First-principles data

tetragonal AgBiCr$_2$O$_8$ (I$\bar{4}$, no. 82), Pb$_\text{Bi}$ center, in equilibrium with the competing phases the host would decompose into; r2SCAN with HSE06 band edges (remark: By its imaginary polar vibration the perfect crystal would distort at 0 K, and these numbers are for the undistorted form); E$_{form}$ at the VBM (q = -1) 1.96 eV
CdZn3Se4 (P-4m2), Zn vacancy, site 2f at 0.5 0.5 0.26, in the growth that favours it most; r2SCAN+rVV10 with HSE06 band edges (remark: further charges may be stable); E$_{form}$ at the VBM (q = +2) 1.80 eV; E$_{form}$ at the VBM (q = 0) 2.25 eV; E$_{form}$ at the VBM (q = -1) 2.38 eV; E$_{form}$ at the VBM (q = -2) 3.25 eV
monoclinic Na$_4$Pt$_3$TiO$_8$ (C2/m, no. 12), S$_\text{O}$ center, 4i site at (0.18, 0, 0.75), under the growth conditions most favorable for the defect; r2SCAN with HSE06 band edges; E$_{form}$ at the VBM (q = 0) 4.13 eV
rocksalt magnesium selenide, Vac$_\text{Mg}$ center, growth conditions most conducive to defect formation; r2SCAN with HSE06 band edges; E$_{form}$ at the VBM (q = +2) 1.18 eV; E$_{form}$ at the VBM (q = 0) 2.25 eV; E$_{form}$ at the VBM (q = -1) 2.29 eV; E$_{form}$ at the VBM (q = -2) 3.11 eV
tetragonal Mg$_2$SnSiP$_4$ (I$\bar{4}$, no. 82), Vac$_\text{Si}$ center, growth conditions most conducive to defect formation; r2SCAN with HSE06 band edges; E$_{form}$ at the VBM (q = +4) 1.65 eV; E$_{form}$ at the VBM (q = +3) 1.02 eV; E$_{form}$ at the VBM (q = +2) 0.74 eV; E$_{form}$ at the VBM (q = +1) 1.20 eV; E$_{form}$ at the VBM (q = 0) 1.91 eV; E$_{form}$ at the VBM (q = -1) 4.21 eV
SrCu2GeSe4 (Ama2), Mg on Cu's site, in the growth that favours it most; r2SCAN with HSE06 band edges; E$_{form}$ at the VBM (q = +1) 0.05 eV; E$_{form}$ at the VBM (q = -1) 3.04 eV; E$_{form}$ at the VBM (q = -2) 5.06 eV
M'-type lutetium tantalate, Lu$_\text{Ta}$ center, growth conditions most conducive to defect formation; r2SCAN with HSE06 band edges (remark: further charges may be stable); E$_{form}$ at the VBM (q = 0) 3.47 eV; E$_{form}$ at the VBM (q = -1) 4.54 eV; E$_{form}$ at the VBM (q = -2) 6.29 eV
CsErZnSe3 (Cmcm), Li on Zn's site, in the growth that favours it most; r2SCAN+rVV10 with HSE06 band edges (remark: further charges may be stable); E$_{form}$ at the VBM (q = +1) 0.98 eV; E$_{form}$ at the VBM (q = 0) 0.80 eV; E$_{form}$ at the VBM (q = -1) 1.00 eV
orthorhombic HgPbP$_{14}$ (Pnma, no. 62), Ge$_\text{P}$ center, Wyckoff position 4c at (0.09, 0.25, 0.39), growth conditions giving the defect its lowest formation energy; r2SCAN with HSE06 band edges (remark: further charges may be stable); E$_{form}$ at the VBM (q = 0) 0.89 eV; E$_{form}$ at the VBM (q = -1) 1.62 eV
monoclinic BiInTeS$_2$ (P2$_1$/m, no. 11), Pb$_\text{Bi}$ center, growth conditions most conducive to defect formation; r2SCAN+rVV10 with HSE06 band edges; E$_{form}$ at the VBM (q = +3) -1.20 eV; E$_{form}$ at the VBM (q = +2) -0.32 eV; E$_{form}$ at the VBM (q = +1) 0.09 eV; E$_{form}$ at the VBM (q = 0) 0.69 eV; E$_{form}$ at the VBM (q = -1) 1.03 eV
triclinic Sr$_3$Ge$_2$B$_6$O$_{16}$ (P$\bar{1}$, no. 2), F$_\text{O}$ center, 2i site at (0.19, 0.32, 0.99), under the growth conditions most favorable for the defect; r2SCAN with HSE06 band edges; E$_{form}$ at the VBM (q = +1) -1.96 eV; E$_{form}$ at the VBM (q = 0) 3.12 eV; E$_{form}$ at the VBM (q = -1) 7.41 eV
Zn4Se3S (P-43m), Li on Zn's site, in the growth that favours it most; r2SCAN with HSE06 band edges (remark: further charges may be stable); E$_{form}$ at the VBM (q = -1) 1.27 eV
Pb3ZrTi2O9 (Pmm2), Zr on Ti's site, in the growth that favours it most; r2SCAN with HSE06 band edges; E$_{form}$ at the VBM (q = +2) 0.82 eV; E$_{form}$ at the VBM (q = 0) 0.15 eV
tetragonal Mg$_2$TiO$_4$ (magnesium orthotitanate) (P4$_1$22, no. 91), Ti$_\text{i}$ center, growth conditions most conducive to defect formation; r2SCAN with HSE06 band edges; E$_{form}$ at the VBM (q = +4) -12.70 eV; E$_{form}$ at the VBM (q = +3) -9.27 eV
orthorhombic GaAlN$_2$ (Pmc2$_1$, no. 26), Ga$_\text{Al}$ center, growth conditions most conducive to defect formation; r2SCAN with HSE06 band edges; E$_{form}$ at the VBM (q = 0) 0.09 eV
tetragonal Cd$_2$GeSiP$_4$ (I$\bar{4}$, no. 82), Cr$_\text{Ge}$ center, growth conditions most conducive to defect formation; r2SCAN with HSE06 band edges; E$_{form}$ at the VBM (q = +2) 1.68 eV; E$_{form}$ at the VBM (q = +1) 1.12 eV; E$_{form}$ at the VBM (q = 0) 1.21 eV; E$_{form}$ at the VBM (q = -1) 2.38 eV; E$_{form}$ at the VBM (q = -2) 4.18 eV; E$_{form}$ at the VBM (q = -3) 6.58 eV
monoclinic SrGa$_2$Ge$_2$O$_8$ (P2$_1$/c, no. 14), Si$_\text{Ga}$ center, site 4e, (x, y, z) = (0.07, 0.69, 0.05), μ limit with the lowest defect E$_{form}$; r2SCAN with HSE06 band edges; E$_{form}$ at the VBM (q = +1) -3.40 eV; E$_{form}$ at the VBM (q = -1) 6.27 eV
cubic In$_7$GaP$_8$ (F$\bar{4}$3m, no. 216), Mg$_\text{Ga}$ center, growth conditions most conducive to defect formation; r2SCAN+rVV10 with HSE06 band edges; E$_{form}$ at the VBM (q = 0) 0.80 eV; E$_{form}$ at the VBM (q = -1) 0.85 eV
BaSr2As2 (P-3m1), O on As's site, in the growth that favours it most; r2SCAN+rVV10 with HSE06 band edges; E$_{form}$ at the VBM (q = +1) 0.31 eV; E$_{form}$ at the VBM (q = 0) 1.81 eV; E$_{form}$ at the VBM (q = -1) 3.94 eV
orthorhombic Ba$_2$Bi$_2$O$_7$ (Imma, no. 74), Vac$_\text{O}$ center, 8h site at (0, 0.09, 0.29), in equilibrium with the host's decomposition products; r2SCAN with HSE06 band edges (remark: further charges may be stable); E$_{form}$ at the VBM (q = +2) -1.72 eV
yavapaiite-type BaGe(PO$_4$)$_2$, Tb$_\text{Ba}$ center, growth conditions most conducive to defect formation; r2SCAN with HSE06 band edges; E$_{form}$ at the VBM (q = +1) -1.27 eV; E$_{form}$ at the VBM (q = -1) 7.51 eV
Sr₂CoTaO₆ (Fm-3m), Ta antisite on the Co site (Ta_Co), in the growth environment that most promotes this defect; r2SCAN with HSE06 band edges (remark: further charges may be stable); E$_{form}$ at the VBM (q = +2) -4.85 eV; E$_{form}$ at the VBM (q = +1) -1.37 eV
MgGe2O5 (P-1), Al on Ge's site, site 1b at 0 0 0.5, in the growth that favours it most; r2SCAN with HSE06 band edges (remark: further charges may be stable); E$_{form}$ at the VBM (q = -1) 2.75 eV
tetragonal Cu$_2$InAlS$_4$ (I$\bar{4}$, no. 82), F$_\text{S}$ center, growth conditions most conducive to defect formation; r2SCAN with HSE06 band edges; E$_{form}$ at the VBM (q = +1) 0.65 eV; E$_{form}$ at the VBM (q = -1) 3.33 eV
monoclinic CuBeGaSe$_3$ (Cm, no. 8), Vac$_\text{Cu}$ center, growth conditions most conducive to defect formation; r2SCAN with HSE06 band edges (remark: further charges may be stable); E$_{form}$ at the VBM (q = -1) 0.36 eV
tetragonal CuInGeSe$_4$ (I$\bar{4}$, no. 82), Mg$_\text{Cu}$ center, growth conditions most conducive to defect formation; r2SCAN+rVV10 with HSE06 band edges; E$_{form}$ at the VBM (q = +1) -0.17 eV; E$_{form}$ at the VBM (q = 0) 1.42 eV; E$_{form}$ at the VBM (q = -1) 2.71 eV
Ca$_3$Zn$_3$Te$_2$O$_{12}$ garnet, Ca$_\text{Zn}$ center, growth conditions most conducive to defect formation; r2SCAN with HSE06 band edges; E$_{form}$ at the VBM (q = 0) 1.44 eV
orthorhombic La$_3$SbS$_6$ (Cmc2$_1$, no. 36), S$_\text{i}$ center, growth conditions most conducive to defect formation; r2SCAN+rVV10 with HSE06 band edges (remark: further charges may be stable); E$_{form}$ at the VBM (q = 0) 0.55 eV
monoclinic CdP$_4$ (cadmium tetraphosphide) (P2$_1$/c, no. 14), H$_\text{i}$ center, growth conditions most conducive to defect formation; r2SCAN with HSE06 band edges; E$_{form}$ at the VBM (q = +1) 1.04 eV; E$_{form}$ at the VBM (q = -1) 2.13 eV
monoclinic YAl$_7$N$_8$ (Cm, no. 8), N$_\text{Al}$ center, 4b position, fractional coordinates 0.25, 0.26, 0.51, optimal growth conditions for forming the defect; r2SCAN with HSE06 band edges (remark: further charges may be stable); E$_{form}$ at the VBM (q = -4) 21.41 eV
tetragonal strontium hafnate (I4/mcm, no. 140), N$_\text{O}$ center, Wyck. 4a, frac. coords. 0 0 0.25, most defect-favoring growth limit; r2SCAN with HSE06 band edges (remark: The perfect crystal gains by a distortion that a defect or a carrier set off in another calculation, so it is probably unstable at 0 K, and these numbers are for the undistorted form); E$_{form}$ at the VBM (q = +3) -2.34 eV; E$_{form}$ at the VBM (q = +2) -1.30 eV; E$_{form}$ at the VBM (q = -1) 3.79 eV
rhombohedral SrLaSbTe (R3m, no. 160), Vac$_\text{Sb}$ center, growth conditions most conducive to defect formation; r2SCAN+rVV10 with HSE06 band edges (remark: further charges may be stable); E$_{form}$ at the VBM (q = +3) -0.65 eV; E$_{form}$ at the VBM (q = +2) -0.58 eV; E$_{form}$ at the VBM (q = +1) 0.27 eV; E$_{form}$ at the VBM (q = 0) 1.16 eV